DFT results

compound & space group & theory & result \\
\hline
Sc4Ru2PdZn & R-3m & r²SCAN & quadrupole coupling size (Pd) 8.53 MHz; highest NQR line (Pd) 2.56 MHz; field gradient Vzz (Zn) -0.21 ×10²¹ V/m²; field gradient's asymmetry (Zn) 0.00; quadrupole coupling size (Zn) 0.605 MHz; highest NQR line (Zn) 0.182 MHz \\
BaPd2Au10 & Fmmm & r²SCAN & quadrupole coupling size (Pd) 91.0 MHz; highest NQR line (Pd) 25.2 MHz \\